Simulation summary

With G₀W₀@r2SCAN, with spin-orbit coupling where it matters, at 300 K, we obtain for MgZnSc3SbS8 (space group Pmm2) a valence-band density of states mass from G₀W₀ of 2.49 m0.